With HSE06 + spin-orbit coupling, we obtain for O2Pb [Pnma, orthorhombic] an effective mass of holes mh along the highest-mass direction of 6.8 m₀, an effective hole mass for density of states calculations of 5.0 m₀ and a 300 K effective density of valence-band states NV of 2.8e+20 cm^-3.